Simulation summary

## β-NbNO
r²SCAN results
shortest bond length from N to its first coordination sphere: 2.045 Å
longest center-to-vertex distance in the N coordination polyhedron: 2.203 Å